Calculated properties

| Compound | Symmetry | Theory | Remark | Bulk modulus B [GPa] |
|---|---|---|---|---|
| Ge$_{9}$Pd$_{25}$ | #147 | r2SCAN | - | 170 |
| Mg4PtAu3 | P4/mmm | r2SCAN | - | 101 |
| MgGaAlSe2STe | P1 | PET-OMAD-S+D3(BJ) (machine-learned potential) | - | 40 |
| CsHgSe$_{3}$Tb | #63 | r2SCAN+rVV10 | - | 28 |
| Ag6ZnSb | P4/mmm | r2SCAN | - | 93 |
| CrW3Sb8 | P422 | MACE-MPA-0 (machine-learned potential) | not the ground state | 121 |
| C16H14N2OS | P21 | r2SCAN+rVV10 | - | 12 |
| HfI$_{6}$In$_{2}$ | #148 | r2SCAN+rVV10 | - | 14 |
| BaS$_{3}$Si | #12 | PET-OMat-S (machine-learned potential) | - | 28 |
| C$_{7}$H$_{8}$N$_{4}$S | #4 | r2SCAN+D3(BJ) | - | 12 |
| As$_{2}$Ca$_{3}$O$_{8}$ | #166 | r2SCAN | - | 107 |
| GaIn$_{2}$O$_{6}$Sc | #187 | PET-OMat-S (machine-learned potential) | - | 158 |